Compound; Space group; Method; Calculated smallest direct band-gap energy E_g,dir [eV]
BaCa2N2; P-3m1; HSE06; 2.07